Simulation summary

Crystal & Space group & Case & Functional & Result \\
\hline
Mg2HgO3 & P4/nmm & - & LAK & density of states within about 0.4 eV of the Fermi level 0.063 states/eV per atom \\
HfNiSi2 & P4/nmm & - & r²SCAN+rVV10 & density of states within about 0.4 eV of the Fermi level 0.574 states/eV per atom \\
WCo2Rh & I4/mmm & under 5 GPa & vdW-DF2 & density of states within about 0.4 eV of the Fermi level 1.407 states/eV per atom; largest spin moment on one atom 0.661 μB \\
MgCuSb & Cmc21 & neutral Mg-on-Cu antisite, 24-atom cell & hybrid DFT (HSE06) & density of states within about 0.4 eV of the Fermi level 0.149 states/eV per atom \\